DFT results

| crystal | space group | theory | result |
|---|---|---|---|
| RbF₂ | #139 | DFT-HSE06 | total spin moment 0.00 μB/formula unit |
| Pd3Ru3GeSi2 | P-6 | AM05 | total spin moment per formula unit 0.00 μB |